1. Hf3PdAl3Si2 (P-62m, No. 189): r2SCAN meta-GGA magnitude of CQ(Pd) 37.1 MHz, max. NQR freq. (Pd) 11.1 MHz, Vzz(Al) -1.31 ×10²¹ V/m², asymmetry parameter η of the Al EFG tensor 0.53, magnitude of CQ(Al) 4.66 MHz, max. NQR freq. (Al) 1.33 MHz
2. TaMoO5 (C2/c, No. 15): r2SCAN+U magnitude of CQ(Mo) 5.05 MHz, max. NQR freq. (Mo) 1.48 MHz
3. C4H9NOS2 (P-1, No. 2): r2SCAN+rVV10 magnitude of CQ(N) 6.40 MHz, max. NQR freq. (N) 5.90 MHz
4. C12H20CuN12Na2O18 (P-1, No. 2): r2SCAN+rVV10 magnitude of CQ(Cu) 23.8 MHz, max. NQR freq. (Cu) 13.6 MHz
5. K2Al2Si3S10 (Fdd2, No. 43): r2SCAN+rVV10 magnitude of CQ(Al) 3.86 MHz, max. NQR freq. (Al) 1.14 MHz
6. Pd4Cu3Al (I4/mmm, No. 139): r2SCAN meta-GGA magnitude of CQ(Al) 0.159 MHz, max. NQR freq. (Al) 0.048 MHz
7. RbNbV2O8 (Pnma): r2SCAN meta-GGA magnitude of CQ(Nb) 15.5 MHz, max. NQR freq. (Nb) 2.55 MHz
8. Bi2CoSbO8 (Cmmm): r2SCAN+U magnitude of CQ(Co) 81.3 MHz, max. NQR freq. (Co) 16.0 MHz, Vzz(Sb) -7.31 ×10²¹ V/m², asymmetry parameter η of the Sb EFG tensor 0.29, magnitude of CQ(Sb) 96.0 MHz, max. NQR freq. (Sb) 28.3 MHz
9. GdNi2Ga3 (P6/mmm): r2SCAN meta-GGA magnitude of CQ(Ni) 5.10 MHz, max. NQR freq. (Ni) 2.55 MHz, Vzz(Ga) -7.80 ×10²¹ V/m², asymmetry parameter η of the Ga EFG tensor 0.18, magnitude of CQ(Ga) 32.3 MHz, max. NQR freq. (Ga) 16.2 MHz
10. Ca3ScHf2As6 (C2/m, No. 12): r2SCAN meta-GGA magnitude of CQ(Hf) 261 MHz, max. NQR freq. (Hf) 55.8 MHz
11. BaCuMg2S4 (Cmcm, No. 63): r2SCAN meta-GGA magnitude of CQ(Cu) 17.6 MHz, max. NQR freq. (Cu) 9.64 MHz, Vzz(Mg) 0.60 ×10²¹ V/m², asymmetry parameter η of the Mg EFG tensor 0.17, magnitude of CQ(Mg) 2.91 MHz, max. NQR freq. (Mg) 0.868 MHz
12. Na2Mn2OSe2 (I4/mmm, No. 139): r2SCAN meta-GGA magnitude of CQ(Mn) 56.9 MHz, max. NQR freq. (Mn) 17.1 MHz, Vzz(O) -5.09 ×10²¹ V/m², asymmetry parameter η of the O EFG tensor 0.00, magnitude of CQ(O) 3.15 MHz, max. NQR freq. (O) 0.945 MHz
13. BaAg4Ga2 (Cmmm, No. 65): r2SCAN meta-GGA magnitude of CQ(Ga) 4.98 MHz, max. NQR freq. (Ga) 2.51 MHz
14. KCaMnBr5 (C2/c): r2SCAN+U+rVV10 magnitude of CQ(Ca) 2.28 MHz, max. NQR freq. (Ca) 0.487 MHz, Vzz(Mn) -1.47 ×10²¹ V/m², asymmetry parameter η of the Mn EFG tensor 0.93, magnitude of CQ(Mn) 11.7 MHz, max. NQR freq. (Mn) 3.13 MHz
15. La2NiGe (P21/m, No. 11): r2SCAN meta-GGA magnitude of CQ(Ge) 7.63 MHz, max. NQR freq. (Ge) 1.18 MHz
16. Mo2NiRh6 (C2/m, No. 12): r2SCAN meta-GGA magnitude of CQ(Ni) 8.38 MHz, max. NQR freq. (Ni) 4.43 MHz